First-principles data

We ran M06-SX on BrClCs4N6 (#65) (remark: doubtful: it includes the strain energy of another functional's geometry) and found that its mixing energy relative to Cs2N3Br and Cs2N3Cl in the P4/mbm structure is 1.839 meV/atom.